Computed values

When CrZr3Se6 in R-3, #148 is calculated with r²SCAN, the volume is 23.4 Å³/atom. We ran HSE03 on SnCe in I41/amd, #141 (remark: doubtful: the run may have ended in a false, metastable or unconverged electronic or spin state) and found that its volume is 28.9 Å³/atom.